First-principles data

[PET-MAD-S 1.6 (machine-learned potential)] WC-type tantalum monoarsenide: unit cell volume (Z = 1) = 34.70 Å³
[DFT (PBE)] half-Heusler PdMnSb: unit cell volume = 240.8 Å³, number of formula units Z = 4